{"compound": "Y2Se2Te", "space_group": "No. 71", "method": "DFT (r2SCAN)", "volume of the unit cell [Å³]": 322.4, "number of formula units Z": 2, "volume per atom [Å³]": 32.24}
{"compound": "V2Se3Te", "space_group": "No. 187", "method": "SCAN+rVV10", "volume of the unit cell [Å³]": 261.5, "number of atoms in the cell": 12}
{"compound": "CdSiBr6", "space_group": "No. 148", "method": "SevenNet-l3i5 (machine-learned potential)", "volume of the unit cell (hexagonal axes, Z = 3) [Å³]": 683.6}
{"compound": "Bi3SbTe6", "space_group": "No. 160", "method": "rev-vdW-DF2", "volume of the unit cell (hexagonal axes, Z = 3) [Å³]": 1027}
{"compound": "InAuAs2", "space_group": "No. 2", "method": "DFT (r2SCAN)", "volume of the unit cell (Z = 1) [Å³]": 89.47}
{"compound": "FeOsO4", "space_group": "No. 13", "method": "r2SCAN+U", "volume of the unit cell (12 atoms) [Å³]": 126.2}
{"compound": "antiperovskite Ti3InN", "method": "MS-PBEl", "volume of the unit cell (Z = 1) [Å³]": 73.75}
{"compound": "BeZn2SeTe2", "space_group": "P3m1", "method": "PBEsol+U", "volume of the unit cell [Å³]": 145.4, "number of formula units Z": 1}
{"compound": "KPuO(PO4)", "space_group": "C2/c", "method": "DFT (r2SCAN)", "volume of the unit cell (Z = 4) [Å³]": 489.9}
{"compound": "Ti5VPd3", "space_group": "No. 42", "method": "DFT (r2SCAN)", "volume of the unit cell (36 atoms) [Å³]": 561.4}
{"compound": "Laves phase CsBi2", "space_group": "No. 227", "method": "r2SCAN+rVV10", "volume of the unit cell [Å³]": 914.6, "number of atoms in the cell": 24}
{"compound": "W3CrP8", "space_group": "Cm", "method": "DFT (r2SCAN)", "volume of the unit cell (24 atoms) [Å³]": 346.1}
{"compound": "GaP", "method": "DFT (r2SCAN)", "volume of the unit cell (Z = 4) [Å³]": 162.3}
{"compound": "TaMoC2", "space_group": "No. 123", "method": "optB88-vdW", "volume of the unit cell (Z = 1) [Å³]": 43.55}
{"compound": "Cu2Ga2Se3S", "space_group": "No. 5", "method": "DFT (r2SCAN)", "volume of the unit cell [Å³]": 335.4, "number of formula units Z": 2, "volume per atom [Å³]": 20.96}
{"compound": "Pb2ZnTe3", "space_group": "No. 119", "method": "rev-vdW-DF2", "volume of the unit cell (Z = 2) [Å³]": 493.6}
{"compound": "LuTe2", "space_group": "C2/m", "method": "DFT (r2SCAN)", "volume of the unit cell [Å³]": 406.8, "number of formula units Z": 4}
{"compound": "Cs(NH3)NH2", "space_group": "Pnma", "method": "DFT (r2SCAN)", "volume of the unit cell [Å³]": 379.2, "number of formula units Z": 4}
{"compound": "Gd2CoIn8", "space_group": "No. 123", "method": "PBE+U", "volume of the unit cell [Å³]": 262.5, "number of formula units Z": 1}
{"compound": "CoPd2Si6", "space_group": "P-3m1", "method": "MACE-MPA-0 (machine-learned potential)", "remark": "doubtful: it relaxed to a cell whose proportions differ from the given one's by over 8%", "volume of the unit cell [Å³]": 135.6, "number of atoms in the cell": 9}
{"compound": "M'-YTaO4", "space_group": "P2/c", "method": "CHGNet 0.3.0 (machine-learned potential)", "volume of the unit cell [Å³]": 152.2, "number of atoms in the cell": 12}
{"compound": "AgAlS2", "space_group": "No. 166", "method": "hybrid DFT (HSE06)", "volume of the unit cell (hexagonal axes) [Å³]": 236.6, "number of atoms in the cell": 12, "volume per atom [Å³]": 19.72}
{"compound": "Sr3CrO5", "space_group": "No. 129", "method": "r2SCAN+U", "volume of the unit cell (18 atoms) [Å³]": 302.8}
{"compound": "B2NP", "space_group": "P-4m2", "method": "MACE-MPA-0 (machine-learned potential)", "remark": "doubtful: it relaxed to a cell whose proportions differ from the given one's by over 8%", "volume of the unit cell (Z = 1) [Å³]": 35.28}